{"compound": "Ba2Pt3", "space_group": "Cmce", "method": "r2SCAN+rVV10", "calculated density [g/cm^3]": 11.54, "formation energy ΔE_cp relative to the most competing phases [meV/atom]": -19, "E_coh [eV atom⁻¹]": 5.44, "total density of states (TDOS) at E_F [per eV per atom]": 0.26}
{"compound": "PtLuSi", "space_group": "I4₁md", "method": "r2SCAN", "calculated density [g/cm^3]": 11.48, "formation energy ΔE_cp relative to the most competing phases [meV/atom]": 69, "E_coh [eV atom⁻¹]": 6.09, "total density of states (TDOS) at E_F [per eV per atom]": 0.45}
{"compound": "Sn₂CsI₄Cl", "space_group": "I4/mcm", "method": "r2SCAN", "calculated density [g/cm^3]": 4.72, "formation energy ΔE_cp relative to the most competing phases [meV/atom]": 35, "E_coh [eV atom⁻¹]": 2.65}
{"compound": "orthorhombic ScLaO₃", "space_group": "Pnma", "method": "r2SCAN", "calculated density [g/cm^3]": 5.78, "formation energy ΔE_cp relative to the most competing phases [meV/atom]": -63, "E_coh [eV atom⁻¹]": 7.13, "experiment": "density = 5.786 g/cm³ (perovskite, from unit-cell volume)"}
{"compound": "PbBiTe2Br", "space_group": "Pnma", "method": "r2SCAN+rVV10", "calculated density [g/cm^3]": 7.36, "formation energy ΔE_cp relative to the most competing phases [meV/atom]": 29, "E_coh [eV atom⁻¹]": 2.95}
{"compound": "CrLiN₂", "space_group": "I4̄2d", "method": "r2SCAN", "calculated density [g/cm^3]": 3.31, "formation energy ΔE_cp relative to the most competing phases [meV/atom]": 128, "E_coh [eV atom⁻¹]": 4.26}
{"compound": "NiLi₅N₂", "space_group": "Pmmm", "method": "r2SCAN", "calculated density [g/cm^3]": 2.40, "E_coh [eV atom⁻¹]": 3.17, "total density of states (TDOS) at E_F [per eV per atom]": 0.09}
{"compound": "ScOs2Si2", "space_group": "I4/mmm", "method": "r2SCAN+rVV10", "calculated density [g/cm^3]": 10.15, "formation energy ΔE_cp relative to the most competing phases [meV/atom]": 39, "E_coh [eV atom⁻¹]": 6.85, "total density of states (TDOS) at E_F [per eV per atom]": 0.57}